Task: estimate the r2SCAN result for Cu8PdPt in P4/m.
Answer: wavenumber of the lowest-lying optical phonon at the Brillouin zone centre (negative if imaginary) 99.63 cm-1

Q: What does PET-OMAD-S (machine-learned potential) give for HfWN2 in P-6m2?
A: The wavenumber of the lowest-lying optical phonon at the Brillouin zone centre (negative if imaginary) is 98.34 cm-1.

Q: What does r2SCAN give for Pb4SnSTe4 in R-3m (+1% biaxial strain in the (10-10) plane)?
A: The wavenumber of the lowest-lying optical phonon at the Brillouin zone centre (negative if imaginary) is -35.95 cm-1.

Task: estimate the PBEsol result for Sc2TaNbSe8 in C2.
Answer: wavenumber of the lowest-lying optical phonon at the Brillouin zone centre (negative if imaginary) 44.86 cm-1

Q: What does r2SCAN give for ordered Hg0.25Mg0.75Te in Amm2 (-1% uniaxial strain along [001])?
A: The wavenumber of the lowest-lying optical phonon at the Brillouin zone centre (negative if imaginary) is 24.53 cm-1, the relative permittivity εr (electronic contribution, averaged over directions) is 6.378 and the direction-averaged n(0) is 2.525.

Q: What does r2SCAN give for CuBS2 in I-42d (+3% biaxial strain in the (110) plane, other dimensions held)?
A: The wavenumber of the lowest-lying optical phonon at the Brillouin zone centre (negative if imaginary) is 93.26 cm-1, the relative permittivity εr (electronic contribution, averaged over directions) is 7.716 and the direction-averaged n(0) is 2.778.

Task: estimate the r2SCAN result for Pd2Al in Cmc21.
Answer: wavenumber of the lowest-lying optical phonon at the Brillouin zone centre (negative if imaginary) 23.60 cm-1

Q: What does r2SCAN give for zinc metatitanate in Cmc2_1 (-1.5% uniaxial strain along [010])?
A: The wavenumber of the lowest-lying optical phonon at the Brillouin zone centre (negative if imaginary) is 58.66 cm-1, the relative permittivity εr (electronic contribution, averaged over directions) is 5.491 and the direction-averaged n(0) is 2.343.